Compound, Symmetry, System, Method, Remark, Substitution energy E_sub [eV]
In₄NPAs₂, "Pm, no. 6", "antimony on the phosphorus site (SbP), substitution level 1/4", PBEsol, -, 0.84
MgCd₂Se₃, "P1, no. 1", "bismuth on the selenium site (BiSe) (site 1 of 6), substitution level 1/12", SevenNet-0+D3(BJ) (machine-learned potential), -, 2.24
Fe₂AlB₂ MAB phase, -, "manganese on the iron site (MnFe), substitution level 1/10", TM, doubtful: it includes the strain energy of another functional's geometry, -0.13
Hf2NbCN2, I4mm, "Ti substituting for Hf (next to 4 C and 2 N), 1 in 10", optB88-vdW, doubtful: it includes the strain energy of another functional's geometry, 0.13
BaHf₃N₄, "P6₃/mmc, no. 194", "carbon on the nitrogen site (CN) (3-fold site), substitution level 1/24", HSE06, doubtful: it includes the strain energy of another functional's geometry, 2.26
silver gallium oxide, "Pna2₁, no. 33", "cadmium on the gallium site (CdGa), substitution level 1/8", PBEsol, doubtful, 3.39
In4P3As, I212121, "Ge substituting for As, 1 in 4", r2SCAN, -, 1.59
Mg₃Pt₁₂Au, "P4/mmm, no. 123", "zinc on the magnesium site (ZnMg) (site 1 of 2), substitution level 1/6", PBEsol, -, 0.99